Computed values

1. monoclinic Zn3SSeTe [Cm, no. 8], +2.25% shear strain between [001] and [010]: r2SCAN meta-GGA average distance from each atom to its closest neighbor 2.408 angstrom, minimum distance from Se to its nearest neighbors 2.459 angstrom, distance from Se to its farthest first-shell neighbor 2.478 angstrom
2. amorphous Al0.78Y0.22O1.5: r²SCAN+rVV10 (remark: a learned potential made the glass; this method failed its lab check; its conductivities tend to be low) kAF (T = 300 K) 1.16 W m⁻¹ K⁻¹, thermal diffusivity (300 K) 0.492 mm²/s
3. ordered Hf0.5Zr0.5O2 [Pc, no. 7], Sc_Hf–Mg_Hf pair, an ordered alloy: r2SCAN meta-GGA (remark: the host may rearrange around Mg_Hf–Sc_Hf(0); the host may rearrange around Mg_Hf(+1); a lower state of Mg_Hf(+1) may be missing) Eb (energy released on pairing) for Mg_Hf[+] + Sc_Hf[-] -> (Mg_Hf-Sc_Hf)[0] 1.01 eV
4. ZnIn2GeN4 [I-42m], (100) surface, 4.8 Å film: DFT-LDA (remark: doubtful: it includes the strain energy of another functional's geometry) surface energy per unit area 2.62 J m-2
5. Ba2ZnO3 [C2/c], Cr on Zn's site: r²SCAN with HSE06 band edges ZPL energy for hole capture by the +1 charge state 2.62 eV, Franck–Condon shift for hole capture at charge +1 1.29 eV, ⟨ħω⟩ (h⁺ capture, initial q = +1) 61 meV, S (Huang–Rhys, lower bound) for h⁺ capture at q = +1 21.2, classical barrier ΔEb for non-radiative hole capture in the +1 charge state 0.34 eV, luminescence band maximum for radiative capture of a hole by the defect with charge +1 1.33 eV
6. tetragonal FeCoGa2 [P4/mmm, no. 123]: r2SCAN meta-GGA number of 3d electrons per iron atom in filled states 6.9, EF-referenced center of mass of the occupied Fe 3d partial DOS -2.51 eV, number of 3d electrons per cobalt atom in filled states 8.0, EF-referenced center of mass of the occupied Co 3d partial DOS -1.62 eV, number of 4s electrons per gallium atom in filled states 1.1, EF-referenced center of mass of the occupied Ga 4s partial DOS -7.77 eV
7. trigonal Fr3HI2 [P-3m1, no. 164]: r²SCAN+rVV10 calculated minimum direct band gap 3.26 eV, calculated electronic band gap Eg with SOC included 2.99 eV, calculated smallest same-k valence-to-conduction gap with SOC 3.22 eV
8. monoclinic SiCl2 [C2/c, no. 15]: HSE06 hybrid DFT calculated electronic band gap 3.58 eV
9. orthorhombic SrZnOS [Pnma, no. 62]: r2SCAN meta-GGA mean Bader effective charge QB of Sr 1.57 e, mean Bader effective charge QB of Zn 1.10 e, mean Bader effective charge QB of O -1.37 e, mean Bader effective charge QB of S -1.29 e
10. monoclinic Bi3AsS6(001) surface [P21/m, no. 11], S-terminated, with Bi beneath, from the bulk band edges: HSE06 hybrid DFT surface electron affinity 4.64 eV
11. orthorhombic CaP4O11 [Cmce, no. 64], Y_Ca, in the growth that favours it most: r²SCAN with HSE06 band edges (remark: further charges may be stable) E_form at the VBM (q = +1) -3.27 eV
12. tetragonal CaTi2Pt2 [I4/mmm, no. 139]: HSE06 hybrid DFT atomic volume 20.0 Å^3/atom